Computed values

Formula & Space group & Functional & Magnetic moment [μB per formula unit] \\
\hline
orthorhombic Ba-Rh-Zn compound Ba3RhZn2 & #62 & DFT (r2SCAN) & 0.00 \\
Ba2ThS6 & P42/nmc & r2SCAN+rVV10 & 0.00 \\
monoclinic Mn4O7F & #5 & r2SCAN+U & 13.00 \\
Ti4Ga5 & I4/mmm & DFT (r2SCAN) & 0.00 \\
tetragonal Fe-Ir-Al compound FeIr4Al3 & #123 & r2SCAN+rVV10 & 4.57 \\
Na2Zn5Sc2S9 & P3m1 & DFT (r2SCAN) & 0.00 \\
cubic LiCa3SiS3 & #217 & DFT (r2SCAN) & 0.00 \\
Li4HfTe4 & I-42m & r2SCAN+rVV10 & 0.00 \\